DFT results

r2SCAN with HSE06 band edges run on rhombohedral octalithium plumbate (R-3) finished: p type limit above valence band = 1.24 eV, n type limit below conduction band = 1.20 eV
r2SCAN with HSE06 band edges run on monoclinic BiMgVO5 (P2_1/c) (remark: only lower bounds) finished: p type limit above valence band = 1.17 eV, n type limit below conduction band = 0.41 eV